crystal & space group & case & method & remark & result & experiment \\
\hline
Tl$_3$Dy$_2$AcTe$_6$ & C2/m & - & HSE06 & 4f levels left out & computed minimum direct band gap 1.84 eV; computed band gap including spin-orbit coupling 1.08 eV; computed lowest direct energy gap with spin–orbit effects 1.62 eV & - \\
(100) TiTaSb surface & I4/mmm & slab thickness = 4.0 Å & PET-MAD-S 1.6 (machine-learned potential) & - & surface formation energy 1.73 J/m² & - \\
BaLa$_2$MgRu & P4/mmm & - & r²SCAN & - & interband imaginary permittivity ε″ at 0.5 eV 54; interband imaginary permittivity ε″ at 0.75 eV 38; interband imaginary permittivity ε″ at 1 eV 31; interband imaginary permittivity ε″ at 1.25 eV 25; interband imaginary permittivity ε″ at 1.5 eV 21; interband imaginary permittivity ε″ at 2 eV 15 & - \\
Ba$_3$PdCu & P2$_1$/m & - & r²SCAN & - & absolute value of eQV_zz/h at the copper nucleus 23.3 MHz; maximum copper nuclear quadrupole resonance (NQR) frequency 13.0 MHz & - \\
AgAu2Bi & P4/mmm & - & r²SCAN & - & width of the hyperbolic region 0.00 eV; interband ε$_2$ averaged over 800–2500 nm 30 & - \\
(01-12) Sb$_3$Te$_2$ surface & R-3m & - & r²SCAN+rVV10 & - & electron work function 4.29 eV & - \\
orthorhombic TmVO$_3$ & - & - & r²SCAN+U & - & spacing between the uppermost valence band and the next one of like spin 0.00 eV & - \\
Ga4BiAs3 & P-43m & - & r²SCAN+rVV10 & - & Ga phonon band center 169 cm⁻¹; Bi phonon band center 100 cm⁻¹; As phonon band center 176 cm⁻¹ & - \\
InCl & I-42m & - & r²SCAN+rVV10 & - & modulus of rigidity 6 GPa; E-modulus 16 GPa & - \\
InSb$_3$Te$_6$ & R3m & - & HSE06+D3 & - & computed band gap E$_g$ 0.00 eV & - \\
cubic TiS2 & Fd-3m & - & r²SCAN & - & cell length a 9.813 Å; mass per unit volume 3.149 g/cm³; nearest-neighbor distance averaged over all atoms 2.427 Å; shortest center-to-vertex distance in the Ti coordination polyhedron 2.427 Å; longest Ti bond length in the first coordination shell 2.427 Å & TiS2 (P-3m1): density = 3.22 g/cm³ (293 K) \\
amorphous SiO$_2$ & - & gold in an interstitial position ($\mathrm{Au_{i}}$), site-to-site average & r²SCAN & the same calculation in HSE06 failed its lab check; a learned potential made the glass & (+1/+2) double donor level above the valence band -0.76 eV; (0/+1) donor level above the valence band 2.92 eV; (−1/0) acceptor level above the valence band 3.87 eV; (−1/+1) transition level above the valence band 3.40 eV & - \\
Zr$_3$GeC & Cmcm & - & r²SCAN & - & volume 17.5 Å³ per atom & - \\
ScFe$_3$C & Pm-3m & double counting: fixed, bands: pbesol, kelvin: 600 & PBEsol+DMFT at 600 K with a fixed double counting & - & percentage of magnetic-ion-derived states at the poorer edge of the DMFT gap E$_g$, reported as 0 if E$_g$ is zero or set by a wide band 0.00 % & - \\
VBr$_2$·2H$_2$O & C2/m & - & r²SCAN+U+rVV10 & - & formation energy per atom -1.15 eV atom⁻¹ & - \\
MgCu$_4$Au$_5$ & P4/mmm & - & r²SCAN & - & computed band gap including spin-orbit coupling 0.00 eV & - \\